DFT results

Q: What does DFT (r2SCAN) give for a rhombohedral IrRuSr2O6(10-11) slab [#148] (O termination above SrO, O and Ru and, on the other side, Ir termination above O)?
A: The average surface energy is 1.52 J m-2 and the average isotropic surface stress (positive = tensile) is -2.3 N/m.

Q: What does DFT (r2SCAN) give for a hexagonal Ru3Sc3Ge2B(11-20) slab [#189] (2 Ru termination above Ge2B and, on the other side, Ru termination above 2 Sc)?
A: The average surface energy is 2.11 J m-2 and the average isotropic surface stress (positive = tensile) is 1.5 N/m.

Q: What does DFT (r2SCAN) give for the (110) surface of GdAl2 [Fd-3m] (ending in GdAl over Al and, on the other side, ending in Al over GdAl)?
A: The average surface energy is 1.45 J m-2 and the average isotropic surface stress (positive = tensile) is 0.8 N/m.

Q: What does DFT (r2SCAN) give for the (10-11) surface of Ca2Pd3Ge [R-3m] (ending in Pd over Ca and, on the other side, ending in Ca over Pd2Ge)?
A: The average surface energy is 1.12 J m-2 and the average isotropic surface stress (positive = tensile) is 2.1 N/m.

Task: estimate the DFT (r2SCAN) result for a monoclinic Ni2La3Ge4(100) slab [#12] (La termination above Ge and Ni and, on the other side, Ge termination above Ni).
Answer: average surface energy 1.32 J m-2 and average isotropic surface stress (positive = tensile) 0.5 N/m

Task: estimate the DFT (r2SCAN) result for a Fe2Mo Laves phase(0001) slab [#194] (Mo termination above Fe and, on the other side, 3 Fe termination above Mo).
Answer: average surface energy 2.74 J m-2 and average isotropic surface stress (positive = tensile) 2.4 N/m

Q: What does DFT (r2SCAN) give for an orthorhombic AlZr3C(001) slab [#63] (ZrAl termination above Zr and, on the other side, Zr termination above C)?
A: The average surface energy is 1.95 J m-2 and the average isotropic surface stress (positive = tensile) is 2.5 N/m.

Q: What does DFT (r2SCAN) give for a tetragonal CdBeSi2P4(001) slab [#82] (a half-occupied layer of CdSi termination above 2 P)?
A: The average surface energy is 1.19 J m-2, the unoccupied surface-state position below the conduction band edge is 0.72 eV and the average isotropic surface stress (positive = tensile) is 1.9 N/m.

Task: estimate the DFT (r2SCAN) result for a tetragonal RhSrGe3(001) slab [#107] (a half-occupied layer of Sr termination above Ge and, on the other side, a half-occupied layer of Sr termination above Rh).
Answer: average surface energy 1.19 J m-2 and average isotropic surface stress (positive = tensile) 0.7 N/m

Q: What does DFT (r2SCAN) give for a monoclinic Ga3BN4(110) slab [#8] (Ga termination above N and, on the other side, N termination above Ga and N)?
A: The average surface energy is 2.01 J m-2 and the average isotropic surface stress (positive = tensile) is -0.7 N/m.

Task: estimate the DFT (r2SCAN) result for an orthorhombic Au2Mg(010) slab [#63] (Au termination above Au and, on the other side, Mg termination above Au).
Answer: average surface energy 1.06 J m-2 and average isotropic surface stress (positive = tensile) 1.6 N/m

Task: estimate the DFT (r2SCAN) result for a VInO4-I(001) slab (O termination above V and, on the other side, 2 O termination above In).
Answer: average surface energy 0.65 J m-2, filled surface-state level above Ev 0.55 eV and average isotropic surface stress (positive = tensile) 1.7 N/m

Task: estimate the DFT (r2SCAN) result for a tetragonal Pt4Ni3Ta(001) slab [#139] (Ni termination above Ni and, on the other side, 2 Pt termination above TaNi).
Answer: average surface energy 2.02 J m-2 and average isotropic surface stress (positive = tensile) 0.9 N/m

Q: What does DFT (r2SCAN) give for a tetragonal Mn4CrV3(001) slab [#123] (Cr termination above Mn and, on the other side, Mn termination above V, Mn, V, Mn and V)?
A: The average surface energy is 1.95 J m-2 and the average isotropic surface stress (positive = tensile) is 0.6 N/m.

Task: estimate the DFT (r2SCAN) result for a monoclinic BiAg5O4(010) slab [#14] (a half-occupied layer of Ag termination above O).
Answer: average surface energy 0.74 J m-2, unoccupied surface-state position below the conduction band edge 0.45 eV and average isotropic surface stress (positive = tensile) 0.2 N/m

Task: estimate the DFT (r2SCAN) result for the (10-11) surface of Fe6Si [R-3m] (ending in half a plane of Fe over Fe and Si and, on the other side, ending in half a plane of Fe over Fe, Fe, Fe, Fe and Si).
Answer: average surface energy 2.58 J m-2 and average isotropic surface stress (positive = tensile) 1.6 N/m

Task: estimate the DFT (r2SCAN) result for a rhombohedral InAg2PtSc4(0001) slab [#166] (a half-occupied layer of Ag termination above Sc).
Answer: average surface energy 1.39 J m-2 and average isotropic surface stress (positive = tensile) 1.6 N/m

Q: What does DFT (r2SCAN) give for the (001) surface of Pt3Ge [I4/mcm] (ending in 2 Pt over PtGe and, on the other side, ending in PtGe over 2 Pt)?
A: The average surface energy is 1.85 J m-2 and the average isotropic surface stress (positive = tensile) is 4.1 N/m.

Q: What does DFT (r2SCAN) give for a tetragonal BeHgS2(101) slab [#122] (a half-occupied layer of S termination above Hg)?
A: The average surface energy is 0.61 J m-2, the filled surface-state level above Ev is 0.66 eV and the average isotropic surface stress (positive = tensile) is -0.2 N/m.

Task: estimate the DFT (r2SCAN) result for a tetragonal GaZnRh4Fe2(100) slab [#123] (FeRh2Zn termination above FeRh2Ga and, on the other side, FeRh2Ga termination above FeRh2Zn).
Answer: average surface energy 2.18 J m-2 and average isotropic surface stress (positive = tensile) 2.7 N/m

Q: What does DFT (r2SCAN) give for a tetragonal In4CuPt(100) slab [#123] (PtIn2 termination above CuIn2 and, on the other side, CuIn2 termination above PtIn2)?
A: The average surface energy is 0.92 J m-2 and the average isotropic surface stress (positive = tensile) is 1.0 N/m.

Task: estimate the DFT (r2SCAN) result for a rhombohedral AlTi2N(10-11) slab [#160] (Ti termination above N and, on the other side, Ti termination above Al).
Answer: average surface energy 2.51 J m-2 and average isotropic surface stress (positive = tensile) 0.9 N/m

Q: What does DFT (r2SCAN) give for a hexagonal V2TaB6(0001) slab [#191] (TaV2 termination above 6 B and, on the other side, 6 B termination above TaV2)?
A: The average surface energy is 3.15 J m-2 and the average isotropic surface stress (positive = tensile) is 2.8 N/m.

Task: estimate the DFT (r2SCAN) result for a cubic Rh3ZrB(100) slab [#221] (ZrRh termination above Rh2B and, on the other side, Rh2B termination above ZrRh).
Answer: average surface energy 2.24 J m-2 and average isotropic surface stress (positive = tensile) 2.7 N/m

Q: What does DFT (r2SCAN) give for a tetragonal Ag3RuSc2(001) slab [#123] (Ag termination above Ag and Sc and, on the other side, Ag termination above Sc)?
A: The average surface energy is 1.07 J m-2 and the average isotropic surface stress (positive = tensile) is 1.5 N/m.

Q: What does DFT (r2SCAN) give for a tetragonal RhRuBaGe2(101) slab [#119] (a half-occupied layer of Ba termination above Ru and, on the other side, a half-occupied layer of Ba termination above Rh)?
A: The average surface energy is 1.46 J m-2 and the average isotropic surface stress (positive = tensile) is 0.8 N/m.

Task: estimate the DFT (r2SCAN) result for the (001) surface of Ca5AuZn2 [I4/mcm] (ending in Au over 2 Ca and, on the other side, ending in 2 Ca over CaZn2).
Answer: average surface energy 0.68 J m-2 and average isotropic surface stress (positive = tensile) -1.5 N/m

Task: estimate the r²SCAN+rVV10 result for a monoclinic Na(CH4ON2)Cl·H2O(20-1) slab [#5] (H termination above O, H and H and, on the other side, H termination above HCl).
Answer: average surface energy 0.29 J m-2, filled surface-state level above Ev 0.26 eV and average isotropic surface stress (positive = tensile) 0.2 N/m

Task: estimate the DFT (r2SCAN) result for a monoclinic Ir4Si5(001) slab [#11] (Si termination above Si and 2 Ir and, on the other side, Si termination above Ir).
Answer: average surface energy 1.98 J m-2 and average isotropic surface stress (positive = tensile) -0.3 N/m

Q: What does r²SCAN+rVV10 give for an antiperovskite InLa3O(111) slab (O termination above La3In and, on the other side, La3In termination above O)?
A: The average surface energy is 1.20 J m-2 and the average isotropic surface stress (positive = tensile) is 0.4 N/m.

Task: estimate the DFT (r2SCAN) result for a rhombohedral Ru3TiBa4O12(10-11) slab [#166] (Ti termination above Ba and, on the other side, Ba termination above O).
Answer: average surface energy 1.13 J m-2 and average isotropic surface stress (positive = tensile) 0.0 N/m

Q: What does DFT (r2SCAN) give for the (11-21) surface of Gd2Zn6Ge3 [P-62m] (ending in half a plane of Zn over 4 Zn and, on the other side, ending in half a plane of Zn over Ge)?
A: The average surface energy is 1.08 J m-2 and the average isotropic surface stress (positive = tensile) is 1.3 N/m.